Computed values

Within r2SCAN+rVV10, harmonic, BaAlGe in P-6m2 is found to have a r2SCAN-calculated lowest optical vibrational frequency at Γ (minus sign for imaginary modes) of 57 cm^-1, a max. phonon frequency at q = 0 (r2SCAN, without NAC) of 347 cm^-1, a minimum r2SCAN phonon frequency at cell-doubling zone-boundary points (negative if imaginary) of 32 cm^-1, a r2SCAN most negative phonon frequency (0 if no imaginary modes) of 0 cm^-1, a maximum phonon wavenumber at the r2SCAN level of 347 cm^-1 and a first moment of the normalized r2SCAN phonon density of states of 148 cm^-1.